Calculated properties

At the r²SCAN level, NbNiSi2 [P4/nmm] shows a log-log slope of magnetic moment versus volume of 0.22 and a bulk modulus −V(∂P/∂V) of 183 GPa.